First-principles data

We ran r2SCAN on La2O3 (Pnma) (+1% biaxial strain in the (100) plane, other dimensions held) and found that its reciprocal of the direction-averaged inverse hole effective mass is 2.490 m0, its energy difference ΔE with respect to the unstrained lattice is 2.048 meV per atom and its average in-plane normal stress (+ tensile, − compressive) is 2.275 GPa. We ran PBEsol on IrCu<sub>2</sub>Ga intermetallic (P4/mmm) and found that its elastic stiffness coefficient c<sub>13</sub> is 158.0 GPa, its elastic stiffness coefficient c<sub>33</sub> is 274.3 GPa, its elastic stiffness coefficient c<sub>44</sub> is 108.2 GPa, its Poisson's ratio (Hill) is 0.324, its v<sub>L</sub> (polycrystal) is 4.970 km/s and its transverse wave speed c<sub>T</sub> in a polycrystalline solid is 2.534 km/s. When Sc<sub>Ti</sub> in half-Heusler TiRhSb (sublattice concentration 1/8) is calculated with vdW-DF-cx, the calculated largest E<sub>g</sub> near the Fermi energy is 0.650 eV and the calculated energy gap between occupied and unoccupied states is 0.000 eV. When C10H10Br2CdN2S2 (Fdd2) is calculated with r2SCAN+rVV10, the energy above the convex hull is 198 meV per atom, the atomisation energy per atom is 4.61 eV per atom and the crystal density is 2.29 g/cc. We ran r2SCAN on Ho3Pt2Ga9 (Immm) and found that its ω<sub>p</sub> is 4.07 eV, its root-mean-square Fermi velocity is 6.46 ×10⁵ m/s, its resistivity–mean free path product (ρλ) is 20.5 ×10⁻¹⁶ Ω m², its smallest intraband plasma frequency is 2.86 eV, its maximum plasma frequency is 4.61 eV and its ρ<sub>0λ</sub> along the best axis is 15.9 ×10⁻¹⁶ Ω m². When antimony replacing silicon at the interface between NiSi(101) and Si(111) (1.95×10¹⁴ atoms/cm²) is calculated with HSE06 (remark: an idealized interface; the same calculation in r2SCAN failed its lab check), the ΔE<sub>seg</sub> (bulk Si → interface) is -1.04 eV, the impurity segregation energy (interface minus bulk NiSi) is -1.10 eV, the ΔE for impurity transfer (bulk Si → bulk NiSi) is 0.07 eV and the electron barrier change due to interface doping, Φ<sub>Bn</sub>(doped) − Φ<sub>Bn</sub>(clean) is 0.07 eV. When K<sub>3</sub>WCl<sub>2</sub>F<sub>6</sub> (P-3m1) is calculated with r2SCAN+U, the absolute value of the spin moment μ<sub>S</sub> at the W site (SOC included) is 0.41 Bohr magnetons. We ran r2SCAN on the potassium sodium ruthenium oxide KNa<sub>3</sub>RuO<sub>5</sub> (C2/m) and found that its effective mass of electrons along the crystallographic a axis is 12 m0 and its electron effective mass m<sub>e</sub>* along the b direction is 19 m0.